Simulation summary

La₂PdAu [P2₁/m]
functional: r2SCAN meta-GGA
stiffness coefficient c46: 0.8 GPa

La₆Sb₄O₁₂Te₃ [Fd3̄m]
functional: r2SCAN meta-GGA
stiffness coefficient c11: 137 GPa
stiffness coefficient c12: 58.1 GPa
stiffness coefficient c44: 35.3 GPa

Ta₃Ir₄Al [P4/mmm]
functional: r2SCAN meta-GGA
stiffness coefficient c11: 462 GPa
stiffness coefficient c12: 186 GPa
stiffness coefficient c13: 202 GPa
stiffness coefficient c33: 471 GPa
stiffness coefficient c44: 152 GPa
stiffness coefficient c66: 86.0 GPa

Ba₂AlNbO₆ [R3̄m]
functional: r2SCAN meta-GGA
stiffness coefficient c11: 241 GPa
stiffness coefficient c12: 93.6 GPa
stiffness coefficient c13: 70.2 GPa
stiffness coefficient c33: 311 GPa
stiffness coefficient c44: 53.4 GPa
stiffness coefficient c14: 6.1 GPa

Sr2YTaO6 [P21/c]
functional: r2SCAN meta-GGA
stiffness coefficient c11: 245 GPa
stiffness coefficient c12: 116 GPa
stiffness coefficient c13: 92.4 GPa
stiffness coefficient c22: 248 GPa
stiffness coefficient c23: 83.5 GPa
stiffness coefficient c33: 271 GPa

C₇H₁₅NO₃ [P2₁]
functional: r2SCAN+rVV10
stiffness coefficient c44: 4.3 GPa
stiffness coefficient c55: 13.1 GPa
stiffness coefficient c66: 6.1 GPa
stiffness coefficient c15: 0.8 GPa
stiffness coefficient c25: 1.2 GPa
stiffness coefficient c35: -10.1 GPa

Ag₂BeGeS₄ [I4̄]
functional: r2SCAN meta-GGA
stiffness coefficient c16: -0.1 GPa

TiP₂S₆ [R3]
functional: r2SCAN+rVV10
stiffness coefficient c11: 78.6 GPa
stiffness coefficient c12: 22.0 GPa
stiffness coefficient c13: 2.3 GPa
stiffness coefficient c33: 30.3 GPa
stiffness coefficient c44: 7.8 GPa
stiffness coefficient c14: -0.4 GPa

AuPSe [Pca2₁]
functional: r2SCAN+rVV10
stiffness coefficient c44: 46.7 GPa
stiffness coefficient c55: 10.2 GPa
stiffness coefficient c66: 6.5 GPa

BaSnV₂O₈ [P3̄]
functional: r2SCAN meta-GGA
stiffness coefficient c15: -0.9 GPa

Sr₂Pt₃ZnSi₄ [P4̄m2]
functional: r2SCAN meta-GGA
stiffness coefficient c11: 190 GPa
stiffness coefficient c12: 61.1 GPa
stiffness coefficient c13: 91.5 GPa
stiffness coefficient c33: 185 GPa
stiffness coefficient c44: 61.4 GPa
stiffness coefficient c66: 31.6 GPa

C2H8B2F6LiNO [Cmcm]
functional: r2SCAN+rVV10
stiffness coefficient c11: 32.6 GPa
stiffness coefficient c12: 17.3 GPa
stiffness coefficient c13: 10.0 GPa
stiffness coefficient c22: 27.8 GPa
stiffness coefficient c23: 7.8 GPa
stiffness coefficient c33: 37.6 GPa